formula & symmetry & theory & result \\
\hline
D022 VAl3 & I4/mmm & RPBE & cell volume V (8 atoms) 120.9 Å³ \\
BaNi₂HfO₆ & No. 25 & r2SCAN+U & cell volume V 479.6 Å³; number of atoms in the cell 40; volume per atom 11.99 Å³ \\
Zr₂MoPd & No. 225 & r²SCAN & cell volume V (16 atoms) 293.3 Å³; volume per atom 18.33 Å³ \\
VZnC & No. 12 & r²SCAN & cell volume V 1711 Å³; number of formula units Z 52 \\
Ta₄NiIr₇ & No. 12 & r²SCAN & cell volume V 359.5 Å³; number of formula units Z 2 \\
Pb₂SiGeO₈ & No. 6 & LDA & cell volume V 131.1 Å³; number of formula units Z 1 \\
cubic perovskite lanthanum indate & - & HSE06 & cell volume V (Z = 1) 70.45 Å³ \\
SrHN & No. 107 & r2SCAN+D3(BJ) & cell volume V 84.53 Å³; number of atoms in the cell 6 \\